tetragonal Ag₂AlFeS₄ (I4̄) was studied in N12-SX, where its magnetization M equals 0.62 Bohr magnetons per atom.

Within r2SCAN, CaScInGa (P4mm) is found to have a compression modulus of 55 GPa.

Within r2SCAN, MoCrIr6 (P-6m2) is found to have a volume magnetization μ0M of 0.14 T and a spin polarisation at the Fermi level of 41 %.

Within r2SCAN, orthorhombic NbCoB₂ (Pnma) is found to have a distance between nearest boron atoms of 1.80 Å, a Co–B nearest-neighbor distance of 2.04 Å and a Nb–B nearest-neighbor distance of 2.41 Å.

monoclinic KPb₂CeBr₈ (P2/m) was studied in r²SCAN+U, where its energy above the hull (EAH) equals 41 meV atom⁻¹ and its theoretical density equals 4.46 g/cm3.

Within PET-OMat-S (machine-learned potential), Ag2ZnSiTe4 (I-4) is found to have an elastic stiffness c44 of 21.88 GPa, a highest zone-center phonon frequency of the computed cell of 321.1 cm^-1, a Poisson's ratio from the Hill-averaged bulk and shear moduli of 0.330, a longitudinal acoustic velocity (polycrystalline average) of 3.356 km/s, a vt (polycrystal) of 1.691 km/s and a θD from the mean sound velocity of 180.2 K.

orthorhombic Y₆Pt₅Cu (Immm) was studied in r2SCAN, where its reflectance dip wavelength equals 410 nm and its R at the reflectance dip equals 27 %.

Within PET-OMAD-S (machine-learned potential), orthorhombic InGa₂N₂As (Imm2) is found to have a lowest optical phonon frequency at Γ (imaginary shown as negative) of 83.16 cm^-1.

NbP4O12 (C2/c) was studied in r2SCAN, where its maximum spin moment within an atomic sphere equals 0.48 μ_B, its average spin splitting within 1 eV below the valence band maximum equals 0.003 eV and its avg. spin splitting (CBM to CBM + 1 eV) equals 0.014 eV.

Mg4PdGa3 (P4/mmm) was studied in r2SCAN, where its density of electronic states at εF equals 0.34 per eV per atom.

monolayer BiTeBr stacked on monolayer Bi₂Se₃ was studied in r²SCAN+rVV10, where its interlayer binding energy per unit area equals 11.0 meV/Å², its interlayer separation equals 3.40 Å and its interface dipole equals -0.0175 eV.

monoclinic NaHgF₄ (C2/m) was studied in r2SCAN, where its conduction-band effective mass equals 6.80 mₑ.